Computed values

compound & space group & theory & remark & result \\
\hline
monoclinic MgMnP$_{2}$O$_{7}$ & #5 & Boltzmann equation in r²SCAN+U & without scattering by spins & κ$_{lat}$ anisotropy ratio (max/min) at 300 K from BTE calculations using r2SCAN with a Hubbard U correction 1.29; smallest principal value of the lattice thermal conductivity tensor at 300 K from the Boltzmann transport equation with r²SCAN+U 1.93 W/m-K; average lattice thermal conductivity at 300 K (r2SCAN+U) 2.17 W/m-K \\
monoclinic Tl$_{3}$Cu$_{3}$Ta$_{2}$S$_{8}$ & #5 & r²SCAN+rVV10 & - & E above hull 0.0 meV atom⁻¹; crystal binding energy relative to isolated atoms 4.55 eV/atom; density 6.19 g/cm³; E$_{form}$ (SOC) -0.725 eV/atom \\
tetragonal TiIr$_{2}$Ga & #123 & WC & doubtful: it includes the strain energy of another functional's geometry & E$_{f}$ -0.7 eV/atom \\
tetragonal HfPt$_{2}$NiGe$_{2}$ & #115 & MS1 & - & average DOS within approximately ±0.2 eV of the Fermi level 0.534 states/eV per atom \\
monoclinic Sn$_{2}$P$_{2}$Se$_{6}$ & #14 & HSE06 + SOC & - & undoped electrical conductivity over relaxation time at 900 K 0.00039 ×10¹⁸ per Ω m s \\
RhGa & P213 & r²SCAN & - & plasma frequency 1.17 eV; root mean square (RMS) electron velocity on the Fermi surface 2.05 ×10⁵ m/s; electrical resistivity times electron MFP 81.5 ×10⁻¹⁶ Ω m² \\
orthorhombic La$_{11}$Ni$_{4}$Zn$_{9}$ & #65 & r²SCAN & - & magnetic moment per atom 0.0 Bohr magnetons per atom \\
rhombohedral La$_{8}$RhIr$_{3}$Au$_{4}$ & #166 & r²SCAN & - & λ at the reflectance dip 490 nm; reflectivity at the dip 39 % \\